Task: estimate the r2SCAN, with faces that a learned potential relaxed and DFT didn't result for cubic magnesium peroxide (face: (1 1 1)).
Answer: nanoparticle formation energy ΔE_f at a size of 5 nm, using slab models relaxed only with a machine-learned interatomic potential -1.795 eV atom⁻¹